Calculated properties

Ga4O15Sr6Y2 (C2); r²SCAN; conduction-band density-of-states effective mass 0.42 m_0; 300 K effective density of conduction-band states N_C 6.9e+18 cm⁻³; energy offset of the second conduction band from the first 1.25 eV; effective mass (holes) 13 m_0; m_dh* 9.4 m_0; effective density of states at the valence band edge at 300 K 7.2e+20 cm⁻³
As2Se2Te (R3m); r2SCAN+rVV10; conduction-band density-of-states effective mass 0.57 m_0; 300 K effective density of conduction-band states N_C 1.1e+19 cm⁻³; energy offset of the second conduction band from the first 0.27 eV; effective mass (holes) 0.35 m_0; m_dh* 1.6 m_0; effective density of states at the valence band edge at 300 K 4.9e+19 cm⁻³
tavorite-type FLiO4PV; r2SCAN+U; conduction-band density-of-states effective mass 7.5 m_0; 300 K effective density of conduction-band states N_C 5.1e+20 cm⁻³; energy offset of the next same-spin conduction band 0.09 eV; opposite-spin CB edge relative to the overall CB minimum 1.28 eV; effective mass (holes) 6.5 m_0; m_dh* 5.0 m_0
Cs3F6Tl (I4/mmm); r²SCAN; conduction-band density-of-states effective mass 0.67 m_0; 300 K effective density of conduction-band states N_C 1.4e+19 cm⁻³; energy offset of the second conduction band from the first 2.62 eV; effective mass (holes) 1.6 m_0; m_dh* 4.2 m_0; effective density of states at the valence band edge at 300 K 2.2e+20 cm⁻³